First-principles data

Within r²SCAN+rVV10 and r²SCAN, Sb2O2(SO4) [P21212] is found to have a strongest infrared line of 1106 cm-1, a strongest infrared line's intensity of 1351 km/mol, a total infrared intensity of 7779 km/mol and a highest polar longitudinal frequency of 1187 cm-1.
Within r2SCAN, monoclinic Rh2Na2GeO6 [C2/m, #12] is found to have a field gradient Vzz (Ge) of 5.35 ×10²¹ V/m², a field gradient's asymmetry (Ge) of 0.63, a quadrupole coupling size (Ge) of 25.4 MHz and a highest NQR line (Ge) of 4.08 MHz.
Zn on a CdTe (001) substrate was studied in r²SCAN with HSE06 band edges (remark: this method failed a lab check: a barrier's change between two contacts on one III–V crystal; this method failed a lab check: a barrier's change between two nitrides or other such compounds on Si or Ge), where its electron barrier equals 0.54 eV and its hole barrier equals 0.70 eV.
Within HSE06, Nb3Ni [Pm-3n] is found to have a density of states within about 0.4 eV of the Fermi level of 0.860 states/eV per atom.
Within r²SCAN+rVV10, 1T-CoTe2 is found to have a states at the Fermi level of 0.45 per eV per atom.
tetragonal AuPtRhTi [I-4m2, #119] was studied in r²SCAN+SOC, where its density of states within about 0.2 eV of the Fermi level equals 0.491 states/eV per atom and its mean Fermi velocity equals 4.277 10⁵ m/s.
Within r2SCAN, hexagonal InNi2Mg [P63/mmc, #194] is found to have a mean Bader charge (Mg) of 1.57 e, a mean Bader charge (Ni) of -0.82 e and a mean Bader charge (In) of 0.08 e.
Within r²SCAN+SOC, orthorhombic GaCu4Sc [Cmmm, #65] (on the lattice of YCu4Ga) is found to have a theoretical band gap of 0.00 eV.
tetragonal ZnMn2V [P4/mmm, #123] was studied in r²SCAN + SOC, where its orbital moments (spins along c, V) equals -0.020 μB and its orbital moments (spins along a, V) equals -0.022 μB.
BaNiRuAs2 [I-4m2] was studied in r²SCAN + SOC, where its orbital moments (spins along a, Ni) equals 0.005 μB and its orbital moments (spins along a, Ru) equals -0.002 μB.
tetragonal Cu2Pd3Mo [P4/mmm, #123] was studied in r2SCAN, where its absorption of a small sphere in water (400 to 700 nm) equals 12 μm²/μm³ and its absorption of a small sphere in water (700 to 1350 nm) equals 3.8 μm²/μm³.
orthorhombic Al2CaS4 [Fddd, #70] was studied in r2SCAN, where its static permittivity equals 9.4.
orthorhombic Cr5Ti [Cmmm, #65] was studied in r2SCAN, where its interband ε2 (3 eV) equals 21 and its interband ε2 (5 eV) equals 11.
A S self-interstitial in normal spinel In2MgS4 (in the growth that favours it most) was studied in r²SCAN with HSE06 band edges (remark: further charges may be stable), where its formation energy with Fermi level at valence band top (charge -2) equals 7.36 eV.
monoclinic Sb2AsS4Cl [C2/m, #12] was studied in r²SCAN+rVV10, where its electrons per atom (filled shells, Sb 5s) equals 1.9, its band centre from the valence band top (filled shells, Sb 5s) equals -8.23 eV, its electrons per atom (filled shells, Sb 5p) equals 2.4, its electrons per atom (filled shells, As 4s) equals 2.0, its band centre from the valence band top (filled shells, As 4s) equals -9.80 eV and its electrons per atom (filled shells, As 4p) equals 2.5.
CsCl-type RuV was studied in PBEsol, where its Poisson's ratio (Hill average) equals 0.353, its longitudinal speed of sound in a polycrystal equals 6.420 km/s, its transverse speed of sound in a polycrystal equals 3.058 km/s and its elastic Debye temperature equals 434.3 K.